Computed values

According to HSE06 + SOC, p-type carriers in Ba<sub>2</sub>GaHO<sub>14</sub>P<sub>4</sub> in P-1 has a Seebeck coefficient at 900 K and a carrier concentration of 1e+18 cm⁻³ of 804 uV/K, a Seebeck coefficient at 900 K and a carrier concentration of 1e+19 cm⁻³ of 605 uV/K, a Seebeck coefficient at 900 K and a carrier concentration of 1e+20 cm⁻³ of 407 uV/K and a Seebeck coefficient at 900 K and a carrier concentration of 1e+21 cm⁻³ of 208 uV/K.

According to r²SCAN + SOC, n-type conduction in AsNaSr in P-62m has a Seebeck coefficient at 900 K and a carrier concentration of 1e+18 cm⁻³ of -460 uV/K, a Seebeck coefficient at 900 K and a carrier concentration of 1e+19 cm⁻³ of -274 uV/K and a Seebeck coefficient at 900 K and a carrier concentration of 1e+20 cm⁻³ of -149 uV/K.

At the r²SCAN + SOC level, n-type conduction in As<sub>4</sub>GeSnZn<sub>2</sub> in I-4 (remark: The undoped crystal's own electrons and holes change the coefficient by 10 μV/K or more up to 10¹⁸ per cm³ at 900 K, and the second set's often at heavier doping and lower temperature too. Those values hang on the gap, and on giving electrons and holes the same relaxation time. r2SCAN usually makes a gap too narrow. HSE06 gives these bands a gap of 0.82 eV) shows a Seebeck coefficient at 900 K and a carrier concentration of 1e+18 cm⁻³ of -213 uV/K, a Seebeck coefficient at 900 K and a carrier concentration of 1e+19 cm⁻³ of -195 uV/K and a Seebeck coefficient at 900 K and a carrier concentration of 1e+20 cm⁻³ of -162 uV/K.

According to r²SCAN + SOC, electrons in Ga2GeS in I-42d has a Seebeck coefficient at 900 K and a carrier concentration of 1e+18 cm⁻³ of -409 uV/K, a Seebeck coefficient at 900 K and a carrier concentration of 1e+19 cm⁻³ of -249 uV/K and a Seebeck coefficient at 900 K and a carrier concentration of 1e+20 cm⁻³ of -183 uV/K.

At the HSE06 + SOC level, p-type carriers in silver orthovanadate (Ag<sub>3</sub>VO<sub>4</sub>) in I-42m shows a Seebeck coefficient at 900 K and a carrier concentration of 1e+18 cm⁻³ of 800 uV/K, a Seebeck coefficient at 900 K and a carrier concentration of 1e+19 cm⁻³ of 602 uV/K, a Seebeck coefficient at 900 K and a carrier concentration of 1e+20 cm⁻³ of 404 uV/K and a Seebeck coefficient at 900 K and a carrier concentration of 1e+21 cm⁻³ of 209 uV/K.

At the r²SCAN + SOC level, p-type carriers in HfO<sub>4</sub>Sn in I4<sub>1</sub>md shows a Seebeck coefficient at 900 K and a carrier concentration of 1e+18 cm⁻³ of 717 uV/K, a Seebeck coefficient at 900 K and a carrier concentration of 1e+19 cm⁻³ of 519 uV/K, a Seebeck coefficient at 900 K and a carrier concentration of 1e+20 cm⁻³ of 323 uV/K and a Seebeck coefficient at 900 K and a carrier concentration of 1e+21 cm⁻³ of 147 uV/K.

At the r²SCAN + SOC level, p-type carriers in Cu<sub>4</sub>HfTe<sub>4</sub> in I-42m (remark: The undoped crystal's own electrons and holes change the coefficient by 10 μV/K or more up to 10¹⁸ per cm³ at 900 K, and the second set's often at heavier doping and lower temperature too. Those values hang on the gap, and on giving electrons and holes the same relaxation time. r2SCAN usually makes a gap too narrow. HSE06 gives these bands a gap of 1.88 eV) shows a Seebeck coefficient at 900 K and a carrier concentration of 1e+18 cm⁻³ of 718 uV/K, a Seebeck coefficient at 900 K and a carrier concentration of 1e+19 cm⁻³ of 531 uV/K, a Seebeck coefficient at 900 K and a carrier concentration of 1e+20 cm⁻³ of 338 uV/K and a Seebeck coefficient at 900 K and a carrier concentration of 1e+21 cm⁻³ of 167 uV/K.

At the HSE06 + SOC level, n-type conduction in MoO<sub>2</sub>Cl<sub>2</sub>·H<sub>2</sub>O in Pmn2<sub>1</sub> shows a Seebeck coefficient at 900 K and a carrier concentration of 1e+18 cm⁻³ of -804 uV/K, a Seebeck coefficient at 900 K and a carrier concentration of 1e+19 cm⁻³ of -605 uV/K, a Seebeck coefficient at 900 K and a carrier concentration of 1e+20 cm⁻³ of -406 uV/K and a Seebeck coefficient at 900 K and a carrier concentration of 1e+21 cm⁻³ of -203 uV/K.

At the r²SCAN + SOC level, p-type carriers in AsMgPSn in I2<sub>1</sub>2<sub>1</sub>2<sub>1</sub> shows a Seebeck coefficient at 900 K and a carrier concentration of 1e+18 cm⁻³ of 706 uV/K, a Seebeck coefficient at 900 K and a carrier concentration of 1e+19 cm⁻³ of 508 uV/K, a Seebeck coefficient at 900 K and a carrier concentration of 1e+20 cm⁻³ of 315 uV/K and a Seebeck coefficient at 900 K and a carrier concentration of 1e+21 cm⁻³ of 145 uV/K.

According to HSE06 + SOC, holes in BaSn2 in P-3m1 has a Seebeck coefficient at 900 K and a carrier concentration of 1e+18 cm⁻³ of 0 uV/K, a Seebeck coefficient at 900 K and a carrier concentration of 1e+19 cm⁻³ of 8 uV/K and a Seebeck coefficient at 900 K and a carrier concentration of 1e+20 cm⁻³ of 57 uV/K.

At the r²SCAN + SOC level, p-type carriers in Al<sub>2</sub>CaTe<sub>4</sub> in P4/nbm shows a Seebeck coefficient at 900 K and a carrier concentration of 1e+18 cm⁻³ of 681 uV/K, a Seebeck coefficient at 900 K and a carrier concentration of 1e+19 cm⁻³ of 483 uV/K, a Seebeck coefficient at 900 K and a carrier concentration of 1e+20 cm⁻³ of 288 uV/K and a Seebeck coefficient at 900 K and a carrier concentration of 1e+21 cm⁻³ of 118 uV/K.

According to HSE06 + SOC, holes in C12H24CaCl2N6O7 in C2 has a Seebeck coefficient at 900 K and a carrier concentration of 1e+18 cm⁻³ of 762 uV/K, a Seebeck coefficient at 900 K and a carrier concentration of 1e+19 cm⁻³ of 563 uV/K, a Seebeck coefficient at 900 K and a carrier concentration of 1e+20 cm⁻³ of 364 uV/K and a Seebeck coefficient at 900 K and a carrier concentration of 1e+21 cm⁻³ of 156 uV/K.